The point defect Sn_Sb in half-Heusler TbPtSb (growth conditions giving the lowest defect formation energy) was studied in r²SCAN with HSE06 band edges, where its formation energy with Fermi level in mid gap equals -0.42 eV.

Fe2VGa in Fm-3m was studied in r²SCAN, where its electrons per atom (filled shells, Fe 3d) equals 6.8, its band centre from the Fermi level (filled shells, Fe 3d) equals -2.25 eV, its electrons per atom (filled shells, V 3d) equals 4.0, its band centre from the Fermi level (filled shells, V 3d) equals -1.92 eV, its electrons per atom (filled shells, Ga 4s) equals 1.2 and its band centre from the Fermi level (filled shells, Ga 4s) equals -7.73 eV.

Within r²SCAN, CsHgBi in Cmcm is found to have a volume of 47.8 Å³/atom.

Within r²SCAN, HfPtAg in P4/nmm is found to have a resistivity times mean free path along worst axis of 27.5 ×10⁻¹⁶ Ω m².

Within r²SCAN+rVV10 and r²SCAN, Sr4GeP4 in P42/nmc is found to have an electron Frohlich coupling of 1.23, an electron polaron binding of 41 meV, an electron polaron mass of 0.94 m_e, a hole Frohlich coupling of 1.42, a hole polaron binding of 47 meV and a hole polaron mass of 1.5 m_e.

cubic Laves phase CePt2 was studied in revPBE, where its net magnetic moment equals 0.28 μB/atom.

Within r²SCAN, orthorhombic CeNp3O8 in Cmmm, orthorhombic is found to have a calculated least direct gap of 0.43 eV and a calculated band gap with spin-orbit coupling of 0.29 eV.

amorphous Si0.634B0.085N0.28:H (18 at.% H, 2.011 g/cc) was studied in r²SCAN+rVV10 (remark: a learned potential made the glass), where its harmonic heat capacity (500 K) equals 1.03 J/(g K) and its harmonic heat capacity (600 K) equals 1.09 J/(g K).